Computed values

tetragonal Zr3Cu2 (I4/mmm)
functional: EAM (force field)
unit cell volume: 178.2 Å³
number of atoms in the cell: 10

Rb3Y2SbTe6 (C2/m)
functional: r2SCAN+rVV10
unit cell volume: 885.6 Å³
number of atoms in the cell: 24

orthorhombic CaYNiF7 (Pmn2_1)
functional: r2SCAN+U
unit cell volume (40 atoms): 521.6 Å³

cubic Ba2AmRuO6 (Fm-3m)
functional: r2SCAN meta-GGA
unit cell volume: 595.2 Å³
number of formula units Z: 4

tetragonal ordered Ge0.75Sn0.25 (P-4m2)
functional: PET-OMAD-S (machine-learned potential)
unit cell volume: 102.5 Å³
number of atoms in the cell: 4

monoclinic LaAlO3 (P2_1/m)
functional: DFT (PBEsol)
unit cell volume (Z = 2): 138.8 Å³

tetragonal ZrTiTa2Si2 (P4mm)
functional: DFT (PBEsol)
unit cell volume: 102.2 Å³
number of formula units Z: 1
volume per atom: 17.03 Å³

La2IrO6 (P212121)
functional: r2SCAN meta-GGA
unit cell volume: 532.8 Å³
number of atoms in the cell: 36
volume per atom: 14.80 Å³

hexagonal Li3P (P6_3/mmc)
functional: DFT-LDA
unit cell volume: 109.5 Å³
number of formula units Z: 2

tetragonal LiAgBeSiS4 (I-4)
functional: r2SCAN meta-GGA
unit cell volume (Z = 2): 296.5 Å³

hexagonal AlBNAs (P-6m2)
functional: r2SCAN+D3(BJ)
unit cell volume (4 atoms): 62.84 Å³
volume per atom: 15.71 Å³

tetragonal Mg2GeSiSb4 (I-4)
functional: DFT-LDA
unit cell volume: 476.9 Å³
number of formula units Z: 2